Formula	Symmetry	Method	Result
rhombohedral In6WO12	R-3, rhombohedral	r2SCAN, harmonic	max. phonon freq. (r2SCAN) 822 cm⁻¹; min. cell-doubling phonon freq. (r2SCAN, imaginary as negative) 52 cm⁻¹; first phonon band gap edge ratio from r2SCAN (upper/lower, 1 when there is no gap) 1.16; volumetric heat capacity at 298 K in the harmonic approximation (r2SCAN) 2.637 MJ/(m³·K)
NiSi2	Fm-3m	r2SCAN, harmonic	max. phonon freq. (r2SCAN) 423 cm⁻¹; min. cell-doubling phonon freq. (r2SCAN, imaginary as negative) 108 cm⁻¹; first phonon band gap edge ratio from r2SCAN (upper/lower, 1 when there is no gap) 1; volumetric heat capacity at 298 K in the harmonic approximation (r2SCAN) 2.702 MJ/(m³·K)
YAP (yttrium monoaluminate)	-	r2SCAN, harmonic	max. phonon freq. (r2SCAN) 762 cm⁻¹; min. cell-doubling phonon freq. (r2SCAN, imaginary as negative) 101 cm⁻¹; first phonon band gap edge ratio from r2SCAN (upper/lower, 1 when there is no gap) 1; volumetric heat capacity at 298 K in the harmonic approximation (r2SCAN) 2.932 MJ/(m³·K)
monoclinic NaBa2Cu3S5	C2/m, monoclinic	r2SCAN, harmonic	max. phonon freq. (r2SCAN) 481 cm⁻¹; min. cell-doubling phonon freq. (r2SCAN, imaginary as negative) 27 cm⁻¹; first phonon band gap edge ratio from r2SCAN (upper/lower, 1 when there is no gap) 1.59; RMS displacement of Ba along one axis at 0 K (r2SCAN) 0.0394 Å; average vibrational frequency of Ba (r2SCAN) 91 cm⁻¹; mean force constant of Ba (r2SCAN) 77 N/m
rhombohedral V3N2	R-3c, rhombohedral	r2SCAN, harmonic	max. phonon freq. (r2SCAN) 656 cm⁻¹; min. cell-doubling phonon freq. (r2SCAN, imaginary as negative) 149 cm⁻¹; first phonon band gap edge ratio from r2SCAN (upper/lower, 1 when there is no gap) 1.41; volumetric heat capacity at 298 K in the harmonic approximation (r2SCAN) 3.133 MJ/(m³·K)